Computed values

At the r2SCAN shifted to the HSE06 gap level, ScNb₃Se₆ (#193) shows a theoretical absorption threshold measured from the band-gap energy of 0.71 eV, a direct absorption onset at α = 10 μm⁻¹ of 1.73 eV, a direct-transition absorption coefficient α(589 nm) of 37 per μm and an ideal PCE at 0.5 μm absorber thickness (direct transitions only) of 7.3 %.

At the r²SCAN level, Sillén X1 phase BaBiO₂Br shows an average Ba Bader charge of 1.59 e, an average Bi Bader charge of 1.79 e, an average O Bader charge of -1.29 e and an average Br Bader charge of -0.80 e.